## Ag2GaSnS4 (space group I-4)
r2SCAN meta-GGA results
site-projected magnetic moment of Sn: 0.13 Bohr magnetons
site-projected magnetic moment of S: 0.11 Bohr magnetons

## TaRh2 (space group Pnma)
r2SCAN meta-GGA results
product of resistivity and electron mean free path along the least favourable axis: 30.8 ×10⁻¹⁶ Ω m²

## C13H8ClF2NO (space group P-1)
r2SCAN+rVV10 results
mh* (2° from b): 1.9 m_e
m* of holes at 3° from the normal to (100): 3.2 m_e

## NbPd2Cu2 (space group C2/m)
r2SCAN meta-GGA results
V/N: 14.1 Å³/atom

## P63/mmc La(0001) on Pmc21 ScAlN2(010) [wurtzite (10-10)]
r2SCAN+rVV10 results
minimum distance across the interface d_min: 2.72 Å
interface dipole (ID): 1.73 eV

## Ca4Pt4Si3 (space group C2/c)
r2SCAN meta-GGA results
electron occupation of the 5d subshell per platinum atom: 9.2
platinum 5d band centre (filled states only, Fermi level at zero): -3.90 eV
electron occupation of the 3p subshell per silicon atom: 3.4
silicon 3p band centre (filled states only, Fermi level at zero): -3.49 eV

## CoPd3O6 (space group Cmmm)
HSE06 hybrid DFT results
maximum absolute local magnetic moment on Co (atomic-sphere integration): 2.67 Bohr magnetons

## Mg2FeNbO6 (space group R3), at 600 K
r2SCAN+U results
median MFP of heat-carrying phonons: 19 nm
median group speed of heat-conducting phonon modes: 4.2 km/s
median lifetime of the phonons responsible for heat conduction: 3.4 ps

## Th3PN6 (space group Cmc2_1)
r2SCAN meta-GGA results
volume magnetization μ0M: 0.051 T
degree of spin polarisation at the Fermi energy: -40 %

## Sr2MgPt3Ga4 (space group P-4m2)
r2SCAN meta-GGA results
remark: metallic, and in good metals electrons carry most of the heat
ratio of bulk modulus to shear modulus: 3.40
speed of sound (longitudinal): 3.77 km/s
speed of sound (transverse waves): 1.73 km/s
Debye sound velocity vD: 1.95 km/s
θD: 213 K
amorphous limit of the lattice thermal conductivity: 0.54 W/(m K)

## Zr3SnP (space group Cmcm)
r2SCAN meta-GGA results
interband ε2 at 3 eV: 13
interband ε2 at 5 eV: 9.6

## K2IF7 (space group C2/c)
r2SCAN meta-GGA results
nearest-neighbour bond length d(I–F): 2.02 Å
nearest-neighbour bond length d(K–F): 2.62 Å

## Y8Te4SeS3 (space group R-3m)
r2SCAN+rVV10 results
total DOS at the Fermi energy calculated with SOC: 0.31 per eV per atom

## SrGeO2S (space group Cmcm)
r2SCAN meta-GGA results
C11: 145 GPa
C12: 27.9 GPa
C13: 29.5 GPa
C22: 64.3 GPa
C23: 44.5 GPa
C33: 244 GPa

## Sc5SiTe5 (space group C2/m)
r2SCAN+rVV10 results
G-modulus: 40 GPa
elastic modulus (E): 98 GPa

## TlDyP2Se6 (space group P2_1)
r2SCAN+rVV10 results
ratio of bulk modulus to shear modulus: 1.88
speed of sound (longitudinal): 2.95 km/s
speed of sound (transverse waves): 1.65 km/s
Debye sound velocity vD: 1.83 km/s
θD: 185 K
amorphous limit of the lattice thermal conductivity: 0.40 W/(m K)

## Ag2BiTeO6 (space group R-3)
r2SCAN meta-GGA results
Ag 4d partial density of states at the Fermi level per eV per Ag atom: 0.57
Bi 6s partial density of states at the Fermi level per eV per Bi atom: 0.42
Bi 6p partial density of states at the Fermi level per eV per Bi atom: 0.006
Te 5s partial density of states at the Fermi level per eV per Te atom: 0.006
Te 5p partial density of states at the Fermi level per eV per Te atom: 0.037
O 2p partial density of states at the Fermi level per eV per O atom: 0.44

## WMo14Al (space group P4/mmm), neutral Mo vacancy (V_Mo) (site 3 of 5), 32-atom cell, from the pure elements
r2SCAN meta-GGA results
ΔEf: 3.74 eV

## C9H14Br4 (space group P-1)
r2SCAN+rVV10 results
average QTAIM atomic volume of C: 7.8 Å³
average QTAIM atomic volume of H: 6.2 Å³
average QTAIM atomic volume of Br: 33.8 Å³

## ferroelectric LiTaO3 (space group R3c), Ru substituting for Li, 1 in 8
r2SCAN+D3(BJ) results
remark: doubtful
net μ_spin per cell: 0.409 Bohr magnetons
largest atomic spin magnetic moment: 0.126 Bohr magnetons

## AgTi15N8 (space group Imm2)
r2SCAN meta-GGA results
volumetric mass density: 5.21 g/cm3
E_hull (compound itself excluded from the hull): 158 meV per atom
cohesive energy (E_coh): 5.93 eV per atom
N(EF): 0.68 per eV per atom

## Fm-3m HoAs(100)/Cmcm InI(111)
r2SCAN+rVV10 results
remark: this method failed a lab check: work of separation
work per unit area to separate the interface into two free surfaces: 0.65 J/m^2

## CdPuF5 (space group C2/c)
r2SCAN meta-GGA results
site-projected magnetic moment of Pu: 4.34 Bohr magnetons

## ThOs2Si2 (space group I4/mmm)
rev-vdW-DF2 results
V/N: 17.4 Å³/atom

## Cr2AlB2 MAB phase, (110) surface plane, outermost layer half a plane of Al, subsurface B
r2SCAN meta-GGA results
perpendicular relaxation of the outermost aluminum atoms away from the slab's central plane: -0.10 Å

## MnPdPtO6 (space group P-31c)
r2SCAN meta-GGA results
conduction-band density-of-states effective mass: 1.1 m_e
conduction band effective density of states Nc at 300 K: 3e+19 per cm³
energy offset of the next same-spin conduction band: 0.23 eV
effective mass of holes: 3.8 m_e
DOS effective mass m*_DOS (holes): 4.2 m_e
VB effective density of states at 300 K: 2.2e+20 per cm³

## NiAs2O4 (space group P4_2/mbc)
r2SCAN+U results
magnetization M: 0.00 μB/atom

## P4_2/mnm TaO2(100) contact on R-3 ZnTiO3(0001)
r2SCAN+rVV10 with HSE06 band edges results
remark: this method failed a lab check: a barrier's change between two metals on one substrate
n-SBH: 0.867 eV
p-SBH: 3.89 eV

## Zr6BN4 (space group C2/m)
r2SCAN meta-GGA results
volumetric mass density: 6.76 g/cm3
cohesive energy (E_coh): 7.02 eV per atom
N(EF): 0.263 per eV per atom

## Ba2CdAs2 (space group Cmc2_1)
r2SCAN+SOC results
remark: The undoped crystal's own electrons and holes change the coefficient by 10 μV/K or more up to 10¹⁸ per cm³ at 900 K, and the second set's often at heavier doping and lower temperature too. Those values hang on the gap, and on giving electrons and holes the same relaxation time. r2SCAN usually makes a gap too narrow. HSE06 gives these bands a gap of 1.03 eV
undoped Seebeck coefficient at 600 K: -325 μV/K
undoped Seebeck coefficient at 900 K: -240 μV/K

## Al4N2PSb (space group Cm)
GGA-PBEsol results
remark: doubtful: the cells may differ in a second way, such as a distortion that only some of them made, so their differences needn't come from the stated change
density of states within about 0.4 eV of the Fermi energy: 0.195 states/eV per atom

## CaFeF6 (space group R-3)
r2SCAN meta-GGA results
formation energy: -2.94 eV per atom